Calculated properties

* BaMnTeO6 (P312): r2SCAN meta-GGA total spin moment per formula unit 0.00 μB
* Fe3Cr5 (No. 65): mTASK (remark: doubtful; other calculations of this phase find no net moment) magnetic moment 3.78 μB/formula unit
* Ge2TeS (No. 160): r²SCAN+rVV10 total magnetic moment 0.00 μB per formula unit
* Cd3FeSe4 (No. 111): AM05 M_tot per f.u. 0.00 μ_B
* cubic antiperovskite Sr3PN: r²SCAN+rVV10 total magnetic moment 0.00 μB per formula unit
* khatyrkite (Al2Cu): r2SCAN meta-GGA magnetic moment 0.00 μB/formula unit
* Ga3Fe5 (No. 42): r2SCAN meta-GGA total magnetic moment 12.99 μB/formula unit
* TiSe5 (Cmcm): r²SCAN+rVV10 total spin moment per formula unit 0.00 μB
* NbWVO6 (No. 8): r2SCAN meta-GGA (remark: another spin order may be lower) magnetic moment 2.40 μB/formula unit
* ZnCoPtTa (No. 216): PBEsol+SOC (remark: not the ground state) net magnetic moment 1.46 μB per formula unit
* In2Pt4K3 (No. 74): r2SCAN meta-GGA net moment per formula unit 0.00 μB
* Ga4CdP4S (No. 160): HSE06+D3 M_tot per f.u. 0.00 μ_B
* Cd2MgP2 (No. 164): r²SCAN+rVV10 magnetic moment 0.00 μB/formula unit
* ThPt15In2Sn2 (R-3m): r2SCAN meta-GGA magnetic moment 0.00 μB/formula unit
* Mg2NbO2F3 (Pmn21): r2SCAN meta-GGA total magnetic moment 0.00 μB/formula unit
* NiSr3Sb2O9 (No. 164): r2SCAN meta-GGA (remark: another spin order may be lower) total spin moment 2.00 μB/formula unit